{"compound": "Ca3WO6 (010) covered by δ-NbN (100)", "method": "r2SCAN+rVV10", "remark": "this method failed a lab check: work of separation", "work of separation (WoS) [J/m^2]": 2.02}
{"compound": "CaO (100) covered by W5Si3 (100)", "method": "r2SCAN+rVV10", "minimum atom–atom distance between film and substrate [Å]": 2.06, "interface dipole Δ [eV]": 2.63}